Computed values

r2SCAN predicts that Ba2CaIr4 (#71) has a conventional cell volume of 382.5 Å³, a number of formula units Z of 2 and a volume per atom of 27.32 Å³.
PBEsol predicts that Cl12Cs4PbSn (#123) has a cell volume of 556.5 Å³ and a number of atoms in the cell of 18.
PBEsol predicts that Ag3F7Fe (#65) has a conventional cell volume of 307.0 Å³ and a number of atoms in the cell of 22.
PBEsol gives AlIn2PSb2 (#8) a cell volume of 352.6 Å³, a number of atoms in the cell of 12 and a volume per atom of 29.38 Å³.
r2SCAN predicts that NOP (#81) has a cell volume V of 150.0 Å³ and a number of atoms in the cell of 12.
AM05 gives HfZrO4 (Pc) a cell volume (12 atoms) of 132.7 Å³.
HSE03 predicts that Ga2Ti3 (#127) has a unit cell volume of 162.3 Å³ and a number of atoms in the cell of 10.
PBEsol predicts that ZrPdSn (F-43m) has a volume of the conventional unit cell of 251.0 Å³ and a number of formula units Z of 4.
r2SCAN+rVV10 predicts that BaCd2Cl3F6Tl3 (#63) has a cell volume of 1203 Å³ and a number of formula units Z of 4.
r2SCAN gives Mg3Rh4Ti (#166) a unit-cell volume (hexagonal axes, Z = 3) of 350.9 Å³.
rev-vdW-DF2 gives LaZrPt2Ge2 (P-3m1) a unit cell volume (Z = 1) of 120.6 Å³.
r2SCAN+rVV10 predicts that Ba2O6SrTe (#148) has a unit cell volume (hexagonal axes) of 471.3 Å³ and a number of atoms in the cell of 30.
r2SCAN+rVV10 predicts that KPb2SbTe4 (#12) has a conventional cell volume (16 atoms) of 557.3 Å³.
r2SCAN+rVV10 predicts that C32H34N2O2S2 (#2) has a cell volume (72 atoms) of 638.7 Å³.
PET-OMat-S (machine-learned potential) predicts that Pd4VW (#123) has a cell volume (Z = 1) of 89.90 Å³.
r2SCAN gives HfN2Ti3 (#12) a volume of the unit cell of 316.6 Å³ and a number of formula units Z of 4.